DFT results

Rh₂ZnTe(331) slab (space group Fm3̄m, no. 225) | r2SCAN+rVV10 | surface energy σ 0.73 J/m^2
Sb₂Se₃ (space group C2/m, no. 12), electron transport | HSE06 + SOC | Seebeck coefficient S at T = 900 K and doping concentration 1e+18 cm⁻³ -416 uV/K | Seebeck coefficient S at T = 900 K and doping concentration 1e+19 cm⁻³ -399 uV/K | Seebeck coefficient S at T = 900 K and doping concentration 1e+20 cm⁻³ -220 uV/K | Seebeck coefficient S at T = 900 K and doping concentration 1e+21 cm⁻³ -64 uV/K
ScRu₄B₄ (space group I4₁/acd, no. 142) | DFT (r2SCAN) | Sc 3d partial density of states at the Fermi level per eV per Sc atom 0.85 | Ru 4d partial density of states at the Fermi level per eV per Ru atom 1.25 | B 2p partial density of states at the Fermi level per eV per B atom 0.23
triclinic NbS₃ | r2SCAN+rVV10 | shear modulus μ 28.1 GPa | Young's modulus (Y) 70.3 GPa | Poisson's ratio σ 0.25 | density 4.09 g/cm3 | bulk modulus of elasticity 39.3 GPa | Ranganathan–Ostoja-Starzewski anisotropy index 3.6 [lab value: density 4.143 g/cm³ (distorted ZrSe3 type)]
MgYPdCu (space group F-43m) | DFT (PBEsol) | density of states N(E) averaged over approximately E_F ± 0.2 eV 0.616 states/eV per atom | Fermi-surface average of v_F 5.938 10⁵ m/s | Voigt–Reuss–Hill shear modulus 23.40 GPa | E_Hill 64.45 GPa | stiffness matrix element C11 119.9 GPa | stiffness matrix element C12 71.28 GPa
RhIrPt14 (space group Amm2) | DFT (r2SCAN) | d_NN(Pt–Pt) 2.75 Å | first-neighbor distance r(Ir–Pt) 2.76 Å | first-neighbor distance r(Rh–Pt) 2.76 Å
TiMoN (space group P4/nmm, no. 129) | DFT (r2SCAN) | unscreened intraband plasma energy 4.91 eV | minimum unscreened plasma energy over polarizations 4.80 eV | lowest plasmon energy 12.58 eV | solar absorptance α_s (opaque) 41 % | daylight transmission at 10 nm thickness 17 % | hyperbolic window width 0.00 eV
InGa₅B₂Sb₈ (space group R3m, no. 160) | HISS+SOC (remark: doubtful: so small a gap may close between the k-points) | calculated E_gap 0.05 eV
NaLaRu₂O₈ (space group P1, no. 1) | hybrid DFT (HSE06) | calculated minimum direct band gap 2.46 eV
Fe2AlO4 spinel (space group Fd-3m) | DFT (r2SCAN) | net spin moment 1.29 μ_B/atom
MgIn₄Bi₂ (space group Cmmm, no. 65) | r2SCAN+rVV10 | optical reflectivity R at 450 nm 66 % | optical reflectivity R at 550 nm 73 % | optical reflectivity R at 633 nm 75 % | optical reflectivity R at 650 nm 76 %
YTe₃ (space group Cmcm, no. 63) | LAK | heat of formation -0.91 eV atom⁻¹
Y₃Co₈Sn₄ (space group P6₃mc, no. 186) | DFT (r2SCAN) | bulk modulus K 111 GPa
Ba₂SrCa₃Te₆ (space group C2/m, no. 12) | r2SCAN+rVV10 | energy above hull (E_hull) 24 meV/atom | energy of cohesion 4.32 eV atom⁻¹ | density 4.75 g/cm3 | formation enthalpy with spin-orbit coupling -1.976 eV atom⁻¹
Ba₂SrZn₃F₁₂ (space group R3̄m, no. 166) | DFT (r2SCAN) | mean Bader charge on barium atoms 1.74 e | mean Bader charge on strontium atoms 1.74 e | mean Bader charge on zinc atoms 1.51 e | mean Bader charge on fluorine atoms -0.81 e
interface between Co(0001) and LiF(001) | r2SCAN+rVV10 (remark: this method failed a lab check: a work of adhesion's change between two substrates) | work of separation 0.39 J/m^2 | W_ad (capped at 2γ_metal) 0.39 J/m^2 | Young contact angle θ_Y 148 °
Cu₂MgSe₂ (space group R3̄m, no. 166), hole transport | HSE06 + SOC | Seebeck coefficient S at T = 900 K and doping concentration 1e+18 cm⁻³ 739 uV/K | Seebeck coefficient S at T = 900 K and doping concentration 1e+19 cm⁻³ 542 uV/K | Seebeck coefficient S at T = 900 K and doping concentration 1e+20 cm⁻³ 348 uV/K | Seebeck coefficient S at T = 900 K and doping concentration 1e+21 cm⁻³ 168 uV/K
HfRh₂Sn₂ (space group Pmmn, no. 59) | DFT (r2SCAN) | imaginary part of the dielectric constant due to interband transitions at 0.5 eV 30 | imaginary part of the dielectric constant due to interband transitions at 0.75 eV 24 | imaginary part of the dielectric constant due to interband transitions at 1 eV 24 | imaginary part of the dielectric constant due to interband transitions at 1.25 eV 22 | imaginary part of the dielectric constant due to interband transitions at 1.5 eV 20 | imaginary part of the dielectric constant due to interband transitions at 2 eV 14
RuPt₂Zn (space group I4̄m2, no. 119) | PBEsol+DMFT | highest long-lived on-site d-electron moment in the paramagnetic (PM) phase 0.289 μ_B | largest instantaneous d-shell moment m_inst 1.562 μ_B | ratio of the quasiparticle effective mass to the band mass 1.188
Ag₂U₃S₈ (space group C2/m, no. 12) | r2SCAN+rVV10 | hole eff. mass (b direction) 0.58 mₑ | effective mass of holes at 2° to the ab-plane normal 14 mₑ
K₂CmF₆ (space group Immm, no. 71) | DFT (r2SCAN) | m_h* (∥ a) 7.0 mₑ | m*_h,∥c 7.8 mₑ | hole eff. mass (b direction) 18 mₑ
HgBeTe₂ (space group P4̄m2, no. 115) | r2SCAN+rVV10 | effective mass of electrons in the (001) plane 0.35 mₑ | m_e* along c 0.16 mₑ
Fe₆AlSn (space group P4/mmm, no. 123) | DFT (r2SCAN) | local magnetic moment on Al -0.13 μ_B | local magnetic moment on Sn -0.08 μ_B
a-Si₁₅.₂La₁₃.₃Mg₁₀.₅O₆₀.₉ | a learned potential | density 4.211 g/cm3 | number density 72.385 atoms/nm³ | average cation coordination 5.384
Ca₂PdAu₃Cd₂ (space group P3m1, no. 156), lattice fixed to that of Ca₂PdAu₃In₂ | hybrid DFT (HSE06) | calculated E_gap 0.00 eV
SrAg2BiF8 (space group P-1), (012) surface, ending in F over F, F and F | DFT (r2SCAN) | Δz of surface F (positive away from the slab center) -0.05 Å
C₇H₄CuN₄O₃ (space group P1̄, no. 2) | r2SCAN+rVV10 | electron occupation of the 3d subshell per copper atom 9.2 | centre of gravity of the occupied Cu 3d states with respect to the top of the valence band -3.02 eV | electron occupation of the 2p subshell per carbon atom 2.5 | centre of gravity of the occupied C 2p states with respect to the top of the valence band -5.90 eV | electron occupation of the 2p subshell per oxygen atom 4.9 | centre of gravity of the occupied O 2p states with respect to the top of the valence band -5.13 eV
Sc₄Pt₃ (space group R3̄, no. 148) | DFT (r2SCAN) | worst-axis resistivity scaling figure of merit ρ_0 × λ 25.9 ×10⁻¹⁶ Ω m²
Li₆Pb₂O₇ (space group P1̄, no. 2) | DFT (r2SCAN) | electron DOS effective mass 0.48 mₑ | electron effective density of states (Nc) at 300 K 8.5e+18 per cm³ | energy offset of the second conduction band from the first 2.57 eV | effective mass of a hole (m*_h) 4.5 mₑ | density-of-states mass m_d* for holes 8.8 mₑ | N_v at 300 K 6.5e+20 per cm³
Li₃Tl₃CdBr₈ (space group R3̄m, no. 166) | r2SCAN+rVV10 | energy separation between the two highest valence bands 0.51 eV
BiRhS (space group P213) | DFT (r2SCAN) | heat of formation -0.49 eV atom⁻¹
Zr2CoPt9 (space group P4/mmm) | DFT (r2SCAN) | elastic tensor component C11 330 GPa | elastic tensor component C12 192 GPa | elastic tensor component C13 194 GPa | elastic tensor component C33 330 GPa | elastic tensor component C44 122 GPa | elastic tensor component C66 118 GPa